{"compound": "Zn2Ge3O8", "space_group": "P4332", "method": "DFT (r2SCAN)", "depth of the self-trapped hole's level [eV]": 1.82, "hole self-trapping energy [eV]": 0.673}